Task: estimate the r2SCAN result for Y3MgNi14 (R3m).
Answer: G-modulus 68.6 GPa, Young's modulus 179 GPa, negative ratio of transverse to axial strain 0.30, mass density 7.63 g/cm^3, bulk modulus (K) 152 GPa and universal anisotropic index 0.17

Task: estimate the r²SCAN+rVV10 result for ordered Mg0.5Hg0.5Se (No. 31).
Answer: G-modulus 14.6 GPa, Young's modulus 40.0 GPa, negative ratio of transverse to axial strain 0.37, mass density 5.79 g/cm^3, bulk modulus (K) 51.1 GPa and universal anisotropic index 1.4